Calculated properties

We ran r2SCAN on interstitial He in Nb5Si3 in P63/mcm and found that its binding energy of one added He atom is -1.94 eV, its volume that one added He atom takes up is 3.2 Å³ and its change of the cell's net moment with one He atom added is 0.00 μB.